formula & symmetry & case & theory & result & expt. \\
\hline
TcP$_3$ & Pnma & - & HSE06+SOC & n$_i$ at 600 K 2e+16 cm⁻³; n$_i$ at 900 K 8.8e+17 cm⁻³ & - \\
terbium cobalt germanide Tb2CoGe2 & #12 & - & r²SCAN & largest sphere-integrated spin magnetic moment (4f moments omitted) 1.12 μB & - \\
AlCdSbSe & R3m & - & r²SCAN+rVV10 & average volume per atom 28.6 Å³/atom & - \\
Zn$_2$CaSb$_2$ & P$\bar{3}$m1 & - & r²SCAN+rVV10 & E above hull 0.0 meV per atom; crystal binding energy relative to isolated atoms 2.79 eV/atom; ρ 5.48 g/cc; E$_{form}$ (SOC) -0.552 eV/atom & - \\
MnSn$_2$B$_2$O$_6$ & C2/m & - & HSE & high-frequency dielectric constant 4.32; optical refractive index 2.08; optical birefringence 0.176; reflectivity below the band gap 0.123; electronic polarizability α$_e$ 18.1 Å³ per formula unit & - \\
GaSr$_3$Na$_3$P$_4$ & P6$_3$mc & at T = 300 K & r²SCAN+rVV10 & frequency at 50% cumulative lattice thermal conductivity 39 1/cm; frequency at 90% cumulative lattice thermal conductivity 114 1/cm & - \\
MnS & P4/nmm & - & HSE & calculated minimum direct band gap 3.82 eV; ρ 3.21 g/cc & MnS (Fm-3m): density = 4 g/cm³ \\
O'3-NiNaO$_2$ & - & - & RPBE & calculated bandgap 0.29 eV & - \\